{"compound": "Sb4TeSe3Br4", "space_group": "P3m1", "method": "r2SCAN+D4", "unit cell volume (Z = 1) [Å³]": 373.7}
{"compound": "Hf2ZrSi2", "space_group": "No. 127", "method": "DFT (r2SCAN)", "unit cell volume (10 atoms) [Å³]": 181.9}
{"compound": "C11b Ti2Pd", "method": "rMS-RPBEl", "unit cell volume (6 atoms) [Å³]": 96.38}
{"compound": "Mg2Cd2TeSe3", "space_group": "C2", "method": "DFT-PBEsol", "unit cell volume [Å³]": 458.1, "number of formula units Z": 2}
{"compound": "Hg2As3Br", "space_group": "No. 15", "method": "PET-MAD-S 1.6+D3(BJ) (machine-learned potential)", "unit cell volume [Å³]": 610.9, "number of formula units Z": 4}
{"compound": "SnWO5", "space_group": "I4mm", "method": "MACE-MPA-0 (machine-learned potential)", "unit cell volume (14 atoms) [Å³]": 271.3}
{"compound": "La6Sc2SO", "space_group": "No. 225", "method": "DFT (LDA)", "unit cell volume [Å³]": 1128, "number of atoms in the cell": 40, "volume per atom [Å³]": 28.21}
{"compound": "aluminium (Al)", "space_group": "No. 225", "method": "DFT (r2SCAN)", "unit cell volume (4 atoms) [Å³]": 63.72}